Calculated properties

r²SCAN predicts that MgCoMn2B [P4/mmm] has a cell volume V of 65.72 Å³ and a number of formula units Z of 1.
N12-SX predicts that Pb3HgS4 [P-43m, No. 215] has a conventional cell volume (Z = 1) of 265.5 Å³.
PBEsol predicts that ZnAl3Sr2 [R-3m, No. 166] has a volume of the unit cell (hexagonal axes) of 405.1 Å³ and a number of atoms in the cell of 18.
r²SCAN gives roterbärite (BiPdCuSe3) a unit cell volume (Z = 4) of 554.5 Å³.
r²SCAN predicts that sodium orthoborate [P21/c, No. 14] has a unit cell volume (28 atoms) of 333.8 Å³.
PBE+D3 gives Sb2S3 [R-3m] a unit cell volume (hexagonal axes, Z = 3) of 368.9 Å³.
r²SCAN predicts that TiGaN2 [Amm2, No. 38] has a unit cell volume (Z = 40) of 1674 Å³.
HSE06 predicts that ZrTiV3Ir [R3m] has a cell volume V (hexagonal axes) of 279.0 Å³ and a number of atoms in the cell of 18.
r²SCAN gives Hg2Ge2Bi3As [C2, No. 5] a unit cell volume of 507.7 Å³ and a number of atoms in the cell of 16.
r²SCAN gives copper germanium selenide [P31m, No. 157] a unit cell volume of 261.7 Å³ and a number of formula units Z of 2.
r²SCAN predicts that GaNi2Tm6 [Immm, No. 71] has a conventional cell volume (36 atoms) of 828.7 Å³ and a volume per atom of 23.02 Å³.
rev-vdW-DF2 predicts that Ga2SeTe2 [R-3m, No. 166] has a conventional cell volume (hexagonal axes) of 376.8 Å³, a number of formula units Z of 3 and a volume per atom of 25.12 Å³.